First-principles data

With r²SCAN+rVV10, we obtain for the Cu2HgGeS4(110)/SiC2N4(110) interface a work of separation of 0.41 J/m², a shortest distance across of 1.88 Å and an interface dipole of 1.03 eV.
With r²SCAN+rVV10, we obtain for P-421m AgYTe2(100) on Immm RbO(011) a work of separation of 0.28 J/m², a shortest distance across of 3.68 Å and an interface dipole of 2.73 eV.
Calculations on R-3m Sb(0001) on P63mc CdSe(0001)A with r²SCAN+rVV10 (remark: this method failed a lab check: work of separation) yield a work of separation of 0.42 J/m².
Calculations on the Pt(111)/Nb3B2(110) interface with r²SCAN+rVV10 yield a work of separation of 6.00 J/m², a shortest distance across of 2.61 Å and a contact potential of 0.943 eV.
With r²SCAN+rVV10, we obtain for P63mc CdS(11-20) on Pnma GeS(100) a work of separation of 0.30 J/m², a shortest distance across of 2.88 Å and an interface dipole of 0.42 eV.
With r²SCAN+rVV10, we obtain for P6422 TaSi2(0001) on Fm-3m Pt(111) a work of separation of 5.43 J/m², a shortest distance across of 2.33 Å and a contact potential of -1.55 eV.
Calculations on the TiAlN2(001) [rock salt (100)]/Cu2S(101) interface with r²SCAN+rVV10 (remark: this method failed a lab check: work of separation) yield a work of separation of 1.93 J/m².
With r²SCAN+rVV10, we obtain for the WS2(0001)/GaAs(110) interface a work of separation of 0.25 J/m², a shortest distance across of 3.43 Å and an interface dipole of 0.06 eV.
Calculations on the anti-CdI2-type Ta2C(01−11)/Os(0001) interface with r²SCAN+rVV10 yield a work of separation of 4.78 J/m², a work of adhesion (at most twice the metal's surface energy) of 4.78 J/m², a contact angle of 72 degrees and a spacing of 2.22 Å.
Calculations on P21/m Ta2Se3(10-1) on Pmc21 AlInN2(010) [wurtzite (10-10)] with r²SCAN+rVV10 (remark: this method failed a lab check: work of separation) yield a work of separation of 0.887 J/m².
With r²SCAN+rVV10, we obtain for the Ag(110)/MgAl2O4(110) interface (remark: this method failed a lab check: work of separation) a work of separation of 0.864 J/m².
Calculations on the Ni(100)/CaO(100) interface with r²SCAN+rVV10 (remark: this method failed a lab check: work of separation) yield a work of separation of 1.44 J/m².
Calculations on P63mc BeO(11-20) on F-43m ZnTe(110) with r²SCAN+rVV10 yield a work of separation of 0.19 J/m², a shortest distance across of 3.17 Å and an interface dipole of -0.09 eV.
With r²SCAN+rVV10, we obtain for the YAlO3(100)/TbN(100) interface a work of separation of 0.99 J/m², a shortest distance across of 2.42 Å and an interface dipole of 0.20 eV.
Calculations on Cmcm HfGe2(010) on Fm-3m SrO(100) with r²SCAN+rVV10 (remark: this method failed a lab check: work of separation) yield a work of separation of 1.88 J/m².
With r²SCAN+rVV10, we obtain for the TaS2(0001)/Sb2Te(0001) interface a work of separation of 0.43 J/m², a shortest distance across of 3.11 Å and a contact potential of 1.75 eV.
Calculations on Pm-3m TiRu(110) on P212121 GeF2(011) with r²SCAN+rVV10 (remark: this method failed a lab check: work of separation) yield a work of separation of 1.96 J/m².
Calculations on the Cr5B3(001)/V(110) interface with r²SCAN+rVV10 yield a work of separation of 6.64 J/m², a shortest distance across of 2.08 Å and a contact potential of 0.0211 eV.
With r²SCAN+rVV10, we obtain for the Hf(10-11)/Pd2Si(11-21) interface a work of separation of 4.11 J/m², a shortest distance across of 2.69 Å and a contact potential of -0.99 eV.
With r²SCAN+rVV10, we obtain for the MoP(10-11)/LuNiSb(110) interface (remark: this method failed a lab check: work of separation) a work of separation of 2.67 J/m².
Calculations on the anti-rutile-type Ti2N(101)/TiN(001) interface with r²SCAN+rVV10 yield a work of separation of 2.78 J/m², a work of adhesion (at most twice the metal's surface energy) of 2.78 J/m², a contact angle of 56 degrees and a spacing of 1.93 Å.
Calculations on TiAl(101) on NaF(001) (rock salt structure) with r²SCAN+rVV10 (remark: this method failed a lab check: a work of adhesion's change between two substrates) yield a work of separation of 0.47 J/m², a work of adhesion (at most twice the metal's surface energy) of 0.47 J/m² and a contact angle of 140 degrees.
With r²SCAN+rVV10, we obtain for the V3Sn(100)/HoTe(100) interface a work of separation of 1.56 J/m², a shortest distance across of 2.68 Å and a contact potential of 0.35 eV.
With r²SCAN+rVV10, we obtain for the NbBO4(100)/Rb2Se(111) interface a work of separation of 0.27 J/m², a shortest distance across of 2.88 Å and an interface dipole of 2.23 eV.
Calculations on F-43m AlAs(100) on C2/m Al2O3(100) with r²SCAN+rVV10 yield a work of separation of 0.76 J/m², a shortest distance across of 1.88 Å and an interface dipole of 1.64 eV.
With r²SCAN+rVV10, we obtain for the BaZrO3(110)/Rb2PtCl6(110) interface a work of separation of 0.283 J/m², a shortest distance across of 2.91 Å and an interface dipole of 0.158 eV.
Calculations on the Pd(100)/ScPd3(100) interface, lattice match 4 with r²SCAN+rVV10 yield a work of separation of 3.86 J/m², a shortest distance across of 2.47 Å and a contact potential of 1.02 eV.
Calculations on P63/mmc AuSn(10-10) on P6/mmm LaZn5(10-10) with r²SCAN+rVV10 yield a work of separation of 2.28 J/m², a shortest distance across of 2.57 Å and a contact potential of 0.19 eV.
Calculations on the SnO(001)/NaCl(100) interface with r²SCAN+rVV10 yield a work of separation of 0.296 J/m², a shortest distance across of 3.30 Å and an interface dipole of 0.0894 eV.
Calculations on the anti-CdI2-type Ta2C(01−11)/NiAl(110) interface with r²SCAN+rVV10 yield a work of separation of 3.31 J/m², a work of adhesion (at most twice the metal's surface energy) of 3.31 J/m², a contact angle of 49 degrees and a spacing of 2.07 Å.
Calculations on the TiC(100)/SiSe2(010) interface with r²SCAN+rVV10 (remark: this method failed a lab check: work of separation) yield a work of separation of 0.372 J/m².
With r²SCAN+rVV10, we obtain for the ScAlN2(010) [wurtzite (10-10)]/BiNbO4(110) interface, lattice match 3 a work of separation of 2.13 J/m², a shortest distance across of 2.11 Å and an interface dipole of -2.03 eV.